First-principles data

r2SCAN meta-GGA gives Cu3 O5 Sr2 (Cmmm) a conventional cell volume of 264.2 Å³ and a number of atoms in the cell of 20.

PET-OMAD-S (machine-learned potential) gives TlLi2CuS2 (P-6m2) a unit cell volume of 107.7 Å³ and a number of atoms in the cell of 6.

DFT (PBEsol) gives C2 Ge1 Ti3 (P6$_{3}$/mmc) a unit cell volume of 144.0 Å³ and a number of atoms in the cell of 12.

HSE06 hybrid DFT predicts that Al1 Nb2 Sc1 (P4/mmm) has a unit cell volume (4 atoms) of 73.27 Å³.

r2SCAN+U predicts that Cu4O3 (I41/amd) has a unit-cell volume (28 atoms) of 333.2 Å³.

DFT (PBEsol) predicts that Ge2 Si2 Ti1 W1 (F222) has a unit cell volume (24 atoms) of 343.7 Å³ and a volume per atom of 14.32 Å³.

PET-OMat-S (machine-learned potential) gives NbW (R-3m) a cell volume (hexagonal axes, 6 atoms) of 105.9 Å³.

r2SCAN meta-GGA predicts that Ir3 Mg1 (Imm2) has a unit cell volume (8 atoms) of 115.1 Å³.

SevenNet-l3i5 (machine-learned potential) gives K2TeCl4 (I4/mmm) a volume of the unit cell of 458.1 Å³, a number of atoms in the cell of 14 and a volume per atom of 32.72 Å³.

DFT (PBEsol) predicts that Au2 Bi1 Cu2 Sn3 (P3m1) has a unit cell volume of 168.6 Å³, a number of formula units Z of 1 and a volume per atom of 21.07 Å³.

DFT (PBEsol) gives Ba1 Hf1 O6 Sc2 (R3) a unit cell volume (hexagonal axes) of 393.6 Å³ and a number of atoms in the cell of 30.

DFT (PBEsol) predicts that Ga4 Hf1 Sc2 (Immm) has a unit cell volume of 249.6 Å³ and a number of formula units Z of 2.

DFT (PBE) predicts that C1 Sn2 Zr2 (R-3m) has a unit-cell volume (hexagonal axes, Z = 3) of 299.5 Å³.

r2SCAN meta-GGA predicts that Y2Ir6B (Fm-3m) has a cell volume (Z = 4) of 552.0 Å³ and a volume per atom of 15.33 Å³.

optB86b-vdW predicts that Al5 Cu1 (P-3m1) has a volume of the unit cell (Z = 2) of 186.7 Å³.

r2SCAN meta-GGA gives Ga3PSb2 (I-4m2) a volume of the unit cell (12 atoms) of 309.2 Å³.

r2SCAN meta-GGA gives Cd1 Mg1 Se2 (R3m) a cell volume (hexagonal axes, 12 atoms) of 330.7 Å³.

DFT (PBE) predicts that C2 Hf1 Si1 (P3m1) has a conventional cell volume of 106.2 Å³ and a number of atoms in the cell of 8.

DFT-LDA gives V3TiRh2 (P4mm) a volume of the unit cell of 79.18 Å³ and a number of formula units Z of 1.

DFT (PBEsol) gives As1 K1 Rb2 (P6$_{3}$/mmc) a cell volume of 317.5 Å³ and a number of formula units Z of 2.

DFT (PBEsol) gives La10Co2InSn (I4/mmm) a volume of the unit cell (Z = 2) of 784.6 Å³.

r2SCAN meta-GGA predicts that Al3 Ge1 Mg1 (P4/nmm) has a volume of the unit cell (Z = 2) of 174.6 Å³.

PET-MAD-S 1.6 (machine-learned potential) gives Cs5F4Cl (C2/m) a cell volume V of 597.8 Å³ and a number of atoms in the cell of 20.

r2SCAN+rVV10 gives Bi1 La1 O6 Ti1 (P312) a cell volume of 127.6 Å³ and a number of formula units Z of 1.